Calculations on zinc-blende GaAs (F-43m) (gap: G0W0, wavelength: 589, thickness: 500) with an independent-particle absorption spectrum (r²SCAN, shifted to G0W0's gap) yield a calculated absorption onset relative to the band gap of 0.05 eV, a n(589 nm) of 3.67 and a birefringence (λ = 589 nm) of 0.000. Measurements on GaAs (F-43m) find a refractive index of 3.6 (cubic -43m).